We ran HSE on LaMoN3 (Ama2) and found that its calculated Eg^dir is 1.91 eV and its calculated fundamental gap including spin–orbit effects is 1.83 eV.
When EuDy2S4 (Pnma) is calculated with HSE (remark: 4f levels left out), the calculated Eg^dir is 1.64 eV.
We ran r²SCAN on cubic NiGaCr₄Se₈ (F-43m, cubic) and found that its calculated Eg^dir is 0.41 eV.
We ran HSE06+D3 on monoclinic ScSbS₃ (P2₁/m, monoclinic) and found that its calculated Eg^dir is 1.53 eV, its calculated fundamental gap including spin–orbit effects is 1.14 eV, its density ρ is 3.96 g/cm³ and its signed distance to the hull of all other phases (positive above) is 50 meV per atom.
When cubic Na₃TcF₈ (Pm-3m, cubic) is calculated with HSE, the calculated Eg^dir is 4.24 eV.
We ran r²SCAN on Rb3AgBe2F8 (P-3m1) and found that its calculated Eg^dir is 4.38 eV.
When Sn2O3 (C2/m) is calculated with r2SCAN+rVV10, the calculated Eg^dir is 2.17 eV and the calculated fundamental gap including spin–orbit effects is 1.51 eV.
When monoclinic Ca₂LuBiO₆ (P2₁/c, monoclinic) is calculated with HSE, the calculated Eg^dir is 3.87 eV, the calculated fundamental gap including spin–orbit effects is 3.75 eV and the calculated lowest direct bandgap including spin-orbit interaction is 3.89 eV.
When Cd4As2I3 (Pa-3) is calculated with BEEF-vdW, the calculated Eg^dir is 1.12 eV.
When tetragonal Cs₄TeO₅ (I4, tetragonal) is calculated with HSE, the calculated Eg^dir is 3.48 eV and the calculated fundamental gap including spin–orbit effects is 3.48 eV.
When orthorhombic ZnVO₃ (Cmcm, orthorhombic) is calculated with GW (G0W0 from r2SCAN), the calculated Eg^dir is 3.08 eV, the calculated fundamental gap including spin–orbit effects is 3.06 eV, the separation of the spin-resolved valence band edges Ev↑ and Ev↓ is 2.16 eV, the energy separation between the spin-up and spin-down conduction band minima is 0.04 eV, the renormalisation factor Z at the valence-band maximum is 0.70 and the quasiparticle renormalization factor Z at the CBM is 0.71.
We ran HSE on C13H14Cl2N4OZn (P2/c) and found that its calculated Eg^dir is 4.62 eV and its calculated fundamental gap including spin–orbit effects is 4.61 eV.
We ran HSE on chalcopyrite ZnSnP2 (I-42d) and found that its calculated Eg^dir is 1.68 eV, its calculated fundamental gap including spin–orbit effects is 1.65 eV and its calculated lowest direct bandgap including spin-orbit interaction is 1.65 eV. Experimentally, it has a band gap of 1.66 eV (chalcopyrite, at Γ) and a band gap of 1.45 eV (chalcopyrite).
When Sr5Ga6O14 (P21/c) is calculated with HSE, the calculated Eg^dir is 4.76 eV and the calculated fundamental gap including spin–orbit effects is 4.76 eV.
When rhombohedral ZnCoF₆ (R-3, rhombohedral) is calculated with HSE, the calculated Eg^dir is 3.67 eV.
When rhombohedral RbSrBr₃ (R-3, rhombohedral) is calculated with HSE, the calculated Eg^dir is 5.76 eV, the calculated fundamental gap including spin–orbit effects is 5.61 eV and the calculated lowest direct bandgap including spin-orbit interaction is 5.61 eV.
When trigonal Rb₃NaZn₂H₈ (P-3m1, trigonal) is calculated with HSE, the calculated Eg^dir is 5.02 eV and the calculated fundamental gap including spin–orbit effects is 4.96 eV.
When triclinic MnFe(BO₃)₂ (P-1, triclinic) is calculated with HSE, the calculated Eg^dir is 2.33 eV.
We ran HSE on triclinic C₉H₁₅N₃O (P-1, triclinic) and found that its calculated Eg^dir is 4.85 eV and its calculated fundamental gap including spin–orbit effects is 4.76 eV.
When cubic Ce₃Ni₃Sb₄ (I-43d, cubic) is calculated with HSE, the calculated Eg^dir is 0.89 eV.
When beta-NaFeO2-type LiInSe₂ is calculated with HSE, the calculated Eg^dir is 2.66 eV, the calculated fundamental gap including spin–orbit effects is 2.52 eV and the calculated lowest direct bandgap including spin-orbit interaction is 2.52 eV. Experiment gives it a band gap of 2.86 eV.
When brownmillerite-type Ca₂Cr₂O₅ is calculated with r2SCAN+U, the calculated Eg^dir is 1.15 eV.
We ran HSE on monoclinic K₃EuV₂O₈ (P2₁/m, monoclinic) and found that its calculated Eg^dir is 3.23 eV.
We ran HSE on monoclinic KFePdO₄ (P2/m, monoclinic) and found that its calculated Eg^dir is 2.69 eV.